First-principles data

Calculations on CoNb4S8 (P6_3/mmc) with r²SCAN yield a r.m.s. amplitude of thermal vibration of Co along the c-axis at T = 298 K of 0.074 angstrom, a √⟨u_⊥c²⟩ of Co at 298 K of 0.085 angstrom, a r.m.s. amplitude of thermal vibration of Nb along the c-axis at T = 298 K of 0.070 angstrom, a √⟨u_⊥c²⟩ of Nb at 298 K of 0.061 angstrom, a r.m.s. amplitude of thermal vibration of S along the c-axis at T = 298 K of 0.073 angstrom and a √⟨u_⊥c²⟩ of S at 298 K of 0.072 angstrom.
With r²SCAN, we obtain for Ce2MnN3 (Immm) an rms displacement of N along the a axis at 298 K of 0.088 angstrom, a root mean square displacement (RMSD) of N along the crystallographic b axis at 298 K of 0.070 angstrom and a r.m.s. amplitude of thermal vibration of N along the c-axis at T = 298 K of 0.069 angstrom.